Computed values

* niobium tin antimonide (Nb6SnSb) (space group Pm-3, no. 200): DFT (PBE) density 8.86 g/cm³, energy above competing phases -2 meV/atom, cohesive energy 6.21 eV/atom, states at Fermi level 1.20 per eV per atom
* NbGeSb (space group P4/nmm, no. 129): r²SCAN+rVV10 density 8.39 g/cm³, energy above competing phases -50 meV/atom, cohesive energy 4.95 eV/atom, states at Fermi level 0.22 per eV per atom
* Fe2O2F (space group C2/c, no. 15): DFT (r2SCAN) density 4.99 g/cm³, energy above competing phases 30 meV/atom, cohesive energy 5.01 eV/atom
* SiTe2 (space group I-42d, no. 122): r²SCAN+rVV10 density 4.73 g/cm³, cohesive energy 3.35 eV/atom [experimental value: SiTe2 (phase not stated): density 4.39 g/cm³]
* SbBO3 (space group R3c, no. 161): rev-vdW-DF2 density 4.48 g/cm³, energy above competing phases 62 meV/atom
* magnesium zinc nitride (Mg2ZnN2) (space group C2/c, no. 15): DFT (r2SCAN) density 4.06 g/cm³, energy above competing phases 30 meV/atom, cohesive energy 3.49 eV/atom
* LiSrBi intermetallic (space group P6_3/mmc, no. 194): r²SCAN+rVV10 density 5.76 g/cm³, energy above competing phases 13 meV/atom, cohesive energy 3.03 eV/atom
* Li2ZnCl4 (space group I-42m): DFT (r2SCAN) density 2.25 g/cm³, energy above competing phases 0 meV/atom, cohesive energy 3.18 eV/atom
* zinc-blende HgSe (space group F-43m): DFT (PBEsol) density 7.998 g/cm³, mean distance to the nearest neighbour 2.661 Å, lattice constant a 6.146 Å, mean distance from the Se site to its 4 nearest neighbours 2.661 Å [experimental value: density 8.239 g/cm³ (tiemannite, X-ray), a = 6.084 Å (cubic)]
* yttrium cobalt boride (YCo4B) (space group P6/mmm, no. 191), NSP calculation: DFT (r2SCAN) density 7.86 g/cm³, cohesive energy 4.94 eV/atom, states at Fermi level 1.084 per eV per atom
* barium phosphide (Ba3P14) (space group Pm, no. 6): r²SCAN+rVV10 density 3.11 g/cm³, energy above competing phases 85 meV/atom, cohesive energy 3.85 eV/atom
* MgMo2CH4 (space group R-3m): DFT (r2SCAN) density 5.75 g/cm³, cohesive energy 3.74 eV/atom, states at Fermi level 0.368 per eV per atom